Task: estimate the PBE result for hafnium orthosilicate in P3̄m1.
Answer: unit-cell volume 271.9 Å³, number of formula units Z 2 and volume per atom 22.66 Å³

Q: What does r²SCAN+rVV10 give for Cd₃ZnSe₄ in P4̄3m?
A: The unit cell volume is 214.2 Å³ and the number of formula units Z is 1.

Task: estimate the PBEsol result for AgTaNbMo₃ in Cmm2.
Answer: cell volume (12 atoms) 195.7 Å³

Q: What does r2SCAN give for Cs₂TaF₇ in C2/c?
A: The cell volume V (40 atoms) is 752.4 Å³.

Task: estimate the PBEsol result for YTaO4 in C2/m.
Answer: cell volume 362.1 Å³ and number of formula units Z 4

Q: What does PET-MAD-S 1.6 (machine-learned potential) give for PdInSn in Cmmm?
A: The unit cell volume is 257.4 Å³, the number of atoms in the cell is 12 and the volume per atom is 21.45 Å³.

Task: estimate the PBEsol result for TiV3Co2Pd2Si4 in Pm.
Answer: conventional cell volume 154.1 Å³ and number of formula units Z 1

Task: estimate the GFN1-xTB (tight binding) result for Pb₆Te₃Se₂S in Pmm2.
Answer: unit cell volume 333.7 Å³ and number of formula units Z 1

Q: What does r²SCAN+SOC give for TaNbB₄ in P6/mmm?
A: The unit-cell volume is 55.02 Å³ and the number of atoms in the cell is 6.

Task: estimate the PBE result for Mn₂Si₅ in P4/mmm.
Answer: unit cell volume (14 atoms) 190.2 Å³

Q: What does r²SCAN+rVV10 give for SnSe₃ in P2₁/m?
A: The cell volume is 219.8 Å³ and the number of atoms in the cell is 8.

Q: What does r²SCAN+D3 give for BaAg₂SnS₄ in I222?
A: The cell volume V (Z = 2) is 395.4 Å³.

Q: What does r2SCAN give for monoclinic yttrium(III) oxide in C2/m?
A: The volume of the conventional unit cell (Z = 6) is 412.5 Å³.

Task: estimate the r²SCAN+rVV10 result for LiSn₂Se₃ in C2/c.
Answer: unit-cell volume 570.0 Å³ and number of atoms in the cell 24

Task: estimate the HSE06 result for ZnGa(PO₄)F₂ in Pna2₁.
Answer: volume of the unit cell (Z = 4) 379.4 Å³

Task: estimate the PBEsol result for Ag2In2GeSe6 in Cc.
Answer: unit cell volume (Z = 4) 1125 Å³ and volume per atom 25.57 Å³